Formula  Space group  Case  Method  Remark  Result
Ni₅Sc  F4̄3m, cubic  ε_biax = +1.6% in the (111) plane  HISS  -  lowest zone-center optical phonon frequency (negative if imaginary) 108.8 cm-1
Ru₄VZr₃  P4/mmm, tetragonal  99Ru nuclear gamma resonance (NGR) spectrum  r2SCAN  -  ⟨δ⟩ relative to Ru metal -0.03 mm/s
Ga₂Er₃  I4/mcm, tetragonal  -  r2SCAN  -  atomic volume 24.0 Å^3/atom
SrYCu2  P4/mmm  -  r2SCAN  -  Sr 4d PDOS at EF (states/eV/Sr atom) 1.14; Y 4d PDOS at EF (states/eV/Y atom) 1.13; Cu 3d PDOS at EF (states/eV/Cu atom) 0.11
Co₅Pd₄  I4/mmm, tetragonal  ferromagnetic configuration  LDA  -  density of states within about 0.2 eV of the Fermi energy 0.961 states/eV per atom; degree of spin polarisation around EF -68.27 %; maximum local spin moment 1.802 μ_B
PtNi₄Y  Cmmm, orthorhombic  neutral Ni vacancy defect  r2SCAN  -  vacancy-induced change in total magnetic moment -0.44 μ_B
trigonal Co₂AlSi₂(112̄0)/orthorhombic TiSi(001)  -  -  r²SCAN+rVV10  -  interface separation energy 2.67 J/m2; shortest nearest-neighbor distance across the interface 2.30 Å; work function difference (Co₂AlSi₂ minus TiSi) 1.04 eV
NbTa₂Ti₂C₅  R3m, rhombohedral  -  r2SCAN  metallic, and in good metals electrons carry most of the heat  Pugh's ductility index (B/G) 1.40; longitudinal sound velocity 7.90 km/s; transverse speed of sound 4.78 km/s; average speed of sound 5.28 km/s; θ_Debye 712 K; minimum lattice thermal conductivity κ_min 2.0 W m-1 K-1
Mo2WRh5  Amm2  -  r²SCAN-L  -  density of states within about 0.4 eV of the Fermi energy 0.813 states/eV per atom
C9H11ClFNPd  P-1  -  r²SCAN+rVV10  -  E_hull 219 meV atom⁻¹; cohesive energy 4.62 eV/atom; crystal density 2.09 g/cc
Hf₂ZrC₂  Immm, orthorhombic  -  r²SCAN+D3(BJ)  -  density of states within about 0.2 eV of the Fermi energy 0.418 states/eV per atom
TlSm  Pm3̄m, cubic  (100) facet, Tl-terminated, with Sm beneath  r2SCAN  -  workfunction 4.09 eV
Al₂CuRh₄Fe  P4/mmm, tetragonal  -  r2SCAN  -  3p orbital population per Al atom (occupied states) 2.2; normalized first moment of the occupied Al 3p projected density of states about EF -3.81 eV
Ga₈In₆Mg  R3̄, rhombohedral  -  r2SCAN  -  5s orbital population per In atom (occupied states) 1.3; normalized first moment of the occupied In 5s projected density of states about EF -4.51 eV; 5p orbital population per In atom (occupied states) 1.6; normalized first moment of the occupied In 5p projected density of states about EF -3.90 eV; 4s orbital population per Ga atom (occupied states) 1.2; normalized first moment of the occupied Ga 4s projected density of states about EF -5.84 eV
PdPtHfSc  F4̄3m, cubic  -  HSE06  -  computed bandgap 0.00 eV
YNi2  Fd-3m  -  r2SCAN  -  heat of formation -0.37 eV/atom